Simulation summary

According to DFT (r2SCAN), tetragonal CuMgRuTa (space group P4/nmm) has a unit-cell volume (8 atoms) of 124.5 Å³.
At the DFT (LDA) level, cubic Nb₆SeTe (space group Pm-3) shows a unit cell volume of 133.9 Å³ and a number of formula units Z of 1.
At the PET-MAD-S 1.6+D3(BJ) (machine-learned potential) level, cubic BrClLi₂ (space group Fd-3m) shows a cell volume V of 1156 Å³ and a number of formula units Z of 16.
According to MACE-MPA-0 (machine-learned potential), LaAlSi (space group I41md) has a unit cell volume of 274.4 Å³, a number of formula units Z of 4 and a volume per atom of 22.86 Å³.
At the MS-B86bl level, rock-salt ScN (space group Fm-3m) shows a unit cell volume of 92.63 Å³, a number of formula units Z of 4 and a volume per atom of 11.58 Å³.
According to DFT (r2SCAN), tetragonal FeNi₅Pd₂ (space group I4/mmm) has a unit cell volume of 189.9 Å³ and a number of formula units Z of 2.
According to DFT (r2SCAN), tetragonal Gd₂O₁₁Os₂ (space group I4/mmm) has a cell volume V of 443.7 Å³, a number of formula units Z of 2 and a volume per atom of 14.79 Å³.
At the PBEsol, at 300 K with vibrations, on the crystal relaxed again in that level, NaCl-type barium selenide shows a unit cell volume (Z = 4) of 284.4 Å³.
At the r²SCAN+rVV10 level, graphite (C) (space group P63/mmc) shows a unit cell volume (4 atoms) of 34.92 Å³.
According to PET-OMat-S (machine-learned potential), tetragonal Ni₃Rh (space group I4/mmm) has a unit cell volume of 93.91 Å³, a number of atoms in the cell of 8 and a volume per atom of 11.74 Å³.
According to DFT (r2SCAN), cubic Cu₇Ir (space group Fm-3m) has a cell volume V of 381.0 Å³ and a number of atoms in the cell of 32.
At the r²SCANh level, triclinic Ga₁₆O₄₀RhSbSn₆ (space group P1) shows a conventional cell volume (64 atoms) of 756.5 Å³.
According to PET-OMat-S (machine-learned potential), 2H delafossite CuO₂Y has a unit cell volume of 124.5 Å³ and a number of formula units Z of 2.
At the DFT (r2SCAN) level, trigonal AcBi₂Li₃ (space group P-3m1) shows a conventional cell volume of 156.2 Å³, a number of atoms in the cell of 6 and a volume per atom of 26.04 Å³.
According to DFT (PBE), tetragonal Ni₂PdSi (space group I4/mcm) has a volume of the conventional unit cell of 195.4 Å³ and a number of formula units Z of 4.
At the rVV10 level, Pt (platinum) shows a volume of the unit cell (4 atoms) of 65.09 Å³.
According to DFT (r2SCAN), orthorhombic copper germanium selenide has a conventional cell volume of 258.8 Å³ and a number of atoms in the cell of 12.
At the DFT (r2SCAN) level, monoclinic Br₆CaCs₂Sr (space group P2₁/c) shows a unit cell volume of 780.2 Å³, a number of formula units Z of 2 and a volume per atom of 39.01 Å³.
At the DFT (r2SCAN) level, trigonal CrKNaO₄ (space group P-3) shows a unit cell volume of 232.5 Å³ and a number of formula units Z of 2.
At the hybrid DFT (HSE06) level, wolframite-type nickel molybdate (remark: not the ground state) shows a volume of the conventional unit cell of 127.0 Å³, a number of atoms in the cell of 12 and a volume per atom of 10.58 Å³.
At the DFT (PBEsol) level, NiAs-type titanium arsenide (space group P6₃/mmc) shows a unit cell volume (Z = 2) of 68.33 Å³ and a volume per atom of 17.08 Å³.
According to DFT (r2SCAN), ThNiSi (space group I41md) has a cell volume V of 232.9 Å³, a number of atoms in the cell of 12 and a volume per atom of 19.41 Å³.
At the DFT (r2SCAN) level, Zr12Co6Sn (space group Im-3) shows a unit cell volume of 732.3 Å³ and a number of formula units Z of 2.
At the DFT (r2SCAN) level, orthorhombic B₄O₈Si (space group Pmn2₁) shows a unit cell volume of 242.3 Å³, a number of atoms in the cell of 26 and a volume per atom of 9.320 Å³.
At the DFT (r2SCAN) level, orthorhombic O₁₆Si₃Sn₉ (space group C222) shows a unit cell volume (56 atoms) of 805.0 Å³ and a volume per atom of 14.38 Å³.
At the r²SCAN+SOC level, Zr3NbCN3 (space group Amm2) shows a cell volume (Z = 2) of 191.2 Å³.
According to r²SCAN+rVV10, Zn2(BF4)As (space group Cc) has a cell volume of 519.0 Å³ and a number of atoms in the cell of 32.
According to r²SCAN+rVV10, tetragonal TaW₇ (space group P4/mmm) has a conventional cell volume of 127.8 Å³ and a number of atoms in the cell of 8.
At the DFT (PBE) level, rhombohedral titanium trifluoride shows a unit cell volume (hexagonal axes) of 368.6 Å³ and a number of atoms in the cell of 24.
According to SevenNet-l3i5 (machine-learned potential), tetragonal NaLaTi₂O₆ (sodium lanthanum titanate) (space group P4/mmm) has a volume of the unit cell (Z = 1) of 119.6 Å³.
According to MACE-MPA-0 (machine-learned potential), Rb2CrF6 (space group Fm-3m) has a conventional cell volume of 740.8 Å³ and a number of atoms in the cell of 36.
At the HSEsol level, tetragonal Hf₃Ir₂Ru₄Ti₃ (space group P4/mmm) shows a volume of the unit cell of 184.7 Å³ and a number of formula units Z of 1.